When hole carriers in Sr(N3)2 (space group Fddd) is calculated with r²SCAN with spin–orbit coupling (remark: The holes are so heavy that they may hop rather than move in bands, which the calculation assumes), the Seebeck coefficient α for a doping density of 1e+18/cm³ at 900 K is 876 uV/K, the Seebeck coefficient α for a doping density of 1e+19/cm³ at 900 K is 678 uV/K, the Seebeck coefficient α for a doping density of 1e+20/cm³ at 900 K is 480 uV/K and the Seebeck coefficient α for a doping density of 1e+21/cm³ at 900 K is 282 uV/K.
We ran r²SCAN on Nb2WMo8 (space group C2/m) and found that its density of states at the Fermi level with spin-orbit coupling is 0.48 per eV per atom.